TiCrAs (space group No. 62)
functional: r²SCAN
electric field gradient V_zz at Ti: -1.97 ×10²¹ V/m²
titanium electric field gradient (EFG) asymmetry parameter: 0.04
Ti quadrupolar coupling constant C_Q (absolute value): 11.7 MHz
highest ν_NQR(Ti): 2.52 MHz
electric field gradient V_zz at Cr: 2.14 ×10²¹ V/m²
chromium electric field gradient (EFG) asymmetry parameter: 0.31

Pu2N2F (space group No. 12)
functional: r²SCAN
electric field gradient V_zz at N: -0.169 ×10²¹ V/m²
nitrogen electric field gradient (EFG) asymmetry parameter: 0.27
N quadrupolar coupling constant C_Q (absolute value): 0.084 MHz
highest ν_NQR(N): 0.068 MHz
electric field gradient V_zz at F: -1.78 ×10²¹ V/m²
fluorine electric field gradient (EFG) asymmetry parameter: 0.28

Rh2InSn (space group No. 139)
functional: r²SCAN
electric field gradient V_zz at Sn: -5.17 ×10²¹ V/m²
tin electric field gradient (EFG) asymmetry parameter: 0.00

Cs13Nb2In6As10 (space group No. 2)
functional: r²SCAN+rVV10
electric field gradient V_zz at Nb: -2.28 ×10²¹ V/m²
niobium electric field gradient (EFG) asymmetry parameter: 0.28
Nb quadrupolar coupling constant C_Q (absolute value): 17.7 MHz
highest ν_NQR(Nb): 2.92 MHz

Fe2GeP (space group No. 14)
functional: r²SCAN
electric field gradient V_zz at Ge: 8.63 ×10²¹ V/m²
germanium electric field gradient (EFG) asymmetry parameter: 0.51
Ge quadrupolar coupling constant C_Q (absolute value): 40.9 MHz
highest ν_NQR(Ge): 6.67 MHz
electric field gradient V_zz at P: -4.31 ×10²¹ V/m²
phosphorus electric field gradient (EFG) asymmetry parameter: 0.69

Ti3Fe2Ga3 (space group No. 189)
functional: r²SCAN
electric field gradient V_zz at Ti: 4.02 ×10²¹ V/m²
titanium electric field gradient (EFG) asymmetry parameter: 0.01
Ti quadrupolar coupling constant C_Q (absolute value): 24.0 MHz
highest ν_NQR(Ti): 5.14 MHz
electric field gradient V_zz at Fe: -0.25 ×10²¹ V/m²
iron electric field gradient (EFG) asymmetry parameter: 0.00

LaAg2Sb2 (space group No. 63)
functional: r²SCAN+rVV10
electric field gradient V_zz at La: 2.20 ×10²¹ V/m²
lanthanum electric field gradient (EFG) asymmetry parameter: 0.47
La quadrupolar coupling constant C_Q (absolute value): 11.0 MHz
highest ν_NQR(La): 2.29 MHz

Sc12Cu6Sn (space group No. 204)
functional: r²SCAN
electric field gradient V_zz at Sc: -1.81 ×10²¹ V/m²
scandium electric field gradient (EFG) asymmetry parameter: 0.08
Sc quadrupolar coupling constant C_Q (absolute value): 9.63 MHz
highest ν_NQR(Sc): 2.06 MHz
electric field gradient V_zz at Cu: 6.78 ×10²¹ V/m²
copper electric field gradient (EFG) asymmetry parameter: 0.96

maricite NaMnPO4 (space group Pnma)
functional: r²SCAN+U
electric field gradient V_zz at Na: -1.09 ×10²¹ V/m²
sodium electric field gradient (EFG) asymmetry parameter: 0.92
Na quadrupolar coupling constant C_Q (absolute value): 2.73 MHz
highest ν_NQR(Na): 1.55 MHz
electric field gradient V_zz at Mn: -6.66 ×10²¹ V/m²
manganese electric field gradient (EFG) asymmetry parameter: 0.89

MnPt2Au (space group No. 123)
functional: r²SCAN
electric field gradient V_zz at Mn: -1.04 ×10²¹ V/m²
manganese electric field gradient (EFG) asymmetry parameter: 0.00
Mn quadrupolar coupling constant C_Q (absolute value): 8.27 MHz
highest ν_NQR(Mn): 2.48 MHz

Ti8FeGa2 (space group No. 71)
functional: r²SCAN
electric field gradient V_zz at Fe: 6.12 ×10²¹ V/m²
iron electric field gradient (EFG) asymmetry parameter: 0.35
electric field gradient V_zz at Ga: -2.48 ×10²¹ V/m²
gallium electric field gradient (EFG) asymmetry parameter: 0.93
Ga quadrupolar coupling constant C_Q (absolute value): 10.2 MHz
highest ν_NQR(Ga): 5.81 MHz

Li6BeO4 (space group P63mc)
functional: r²SCAN
electric field gradient V_zz at Be: -0.046 ×10²¹ V/m²
beryllium electric field gradient (EFG) asymmetry parameter: 0.00
Be quadrupolar coupling constant C_Q (absolute value): 0.059 MHz
highest ν_NQR(Be): 0.029 MHz